First-principles data

## CuPt-ordered GaAlAs$_{2}$
SevenNet-0 (machine-learned potential) results
cell volume (hexagonal axes): 283.7 Å³
number of formula units Z: 3
volume per atom: 23.64 Å³

## ZnBe3I4Br4 in C2
r²SCAN+rVV10 results
volume of the conventional unit cell (Z = 2): 761.5 Å³
volume per atom: 31.73 Å³

## Ba$_{3}$Sc$_{2}$ZrO$_{9}$ in P$\bar{3}$m1
r2SCAN results
cell volume V (15 atoms): 221.5 Å³

## Sn3Si in P3m1
PET-OMat-S (machine-learned potential) results
cell volume: 129.2 Å³
number of atoms in the cell: 4

## CdNSe$_{3}$ in R$\bar{3}$
HSE06+D3(BJ) results
unit-cell volume (hexagonal axes): 599.5 Å³
number of formula units Z: 6

## marcasite FeS$_{2}$ in Pnnm
r2SCAN results
unit cell volume (6 atoms): 80.88 Å³

## GdRuGeSi in Immm
PBE+U results
unit-cell volume: 603.2 Å³
number of formula units Z: 8

## Ni$_{2}$CuIn$_{4}$ in R$\bar{3}$m
AM05 results
unit cell volume (hexagonal axes): 388.6 Å³
number of formula units Z: 3

## Hg$_{2}$Zn$_{3}$S$_{2}$Te$_{3}$ in R3m
PBEsol results
unit-cell volume (hexagonal axes): 804.0 Å³
number of formula units Z: 3

## SrH2CaO2BrCl in Cm
r2SCAN results
unit cell volume (Z = 2): 295.8 Å³

## Fe$_{2}$CoMn$_{3}$ in P2/m
LDA results
remark: not the ground state; doubtful
cell volume (6 atoms): 58.79 Å³

## MoWAl in Fmm2
PBEsol results
cell volume V: 550.6 Å³
number of atoms in the cell: 36

## Ba$_{2}$ZrSnO$_{6}$ in Fm$\bar{3}$m
LDA results
cell volume V (40 atoms): 562.5 Å³

## TiVAlN in P-3m1
r2SCAN results
volume of the unit cell: 98.16 Å³
number of formula units Z: 2

## BeAl$_{2}$SiN$_{4}$ in I$\bar{4}$2m
HSE06 results
unit cell volume (Z = 2): 149.8 Å³

## Al2PAs in Cm
GFN1-xTB (tight binding) results
cell volume V: 171.5 Å³
number of formula units Z: 2

## SnTeS$_{4}$ in P2/m
HSE06+D3(BJ) results
cell volume V (6 atoms): 134.2 Å³

## InGaAsSb in P3m1
WC results
conventional cell volume: 113.9 Å³
number of formula units Z: 1

## NaHgAs in P4/nmm
r2SCAN results
unit cell volume (6 atoms): 143.5 Å³

## PbLaS$_{2}$F in P4/nmm
vdW-DF-cx results
cell volume V: 236.1 Å³
number of atoms in the cell: 10

## Ba$_{2}$Zn$_{2}$O$_{2}$SeTe in P3m1
r²SCAN+D3(BJ) results
cell volume: 192.4 Å³
number of formula units Z: 1

## TcO(SO$_{4}$)·H$_{2}$O in C2
r2SCAN results
unit cell volume (40 atoms): 455.6 Å³

## Mn2GaS4 in Fd-3m
r2SCAN results
unit cell volume: 1065 Å³
number of formula units Z: 8

## Sr3Zn6SbAs5 in P31m
PW91 results
unit cell volume (Z = 1): 358.3 Å³

## cubic NaClO$_{3}$
r²SCAN, at 300 K with vibrations results
volume of the conventional unit cell (20 atoms): 290.4 Å³

## Li$_{3}$Si in Pm$\bar{3}$m
PBEsol results
volume of the unit cell (4 atoms): 59.92 Å³
volume per atom: 14.98 Å³

## MnFePtNi$_{3}$ in P4mm
MACE-MPA-0 (machine-learned potential) results
unit cell volume (Z = 1): 74.67 Å³

## UGeO$_{4}$ in I4$_{1}$/a
PBEsol results
unit-cell volume: 284.3 Å³
number of atoms in the cell: 24

## Sc$_{2}$IrAg in Immm
r2SCAN results
volume of the conventional unit cell (Z = 2): 143.7 Å³
volume per atom: 17.96 Å³

## WO3 in P-421m
PET-OMAD-S (machine-learned potential) results
conventional cell volume (16 atoms): 222.9 Å³

## IrNi in R$\bar{3}$m
MACE-MPA-0 (machine-learned potential) results
conventional cell volume (hexagonal axes): 77.51 Å³
number of atoms in the cell: 6

## Cu$_{2}$ZnSnS$_{2}$Se$_{2}$ in Fmm2
PBEsol results
cell volume (32 atoms): 670.7 Å³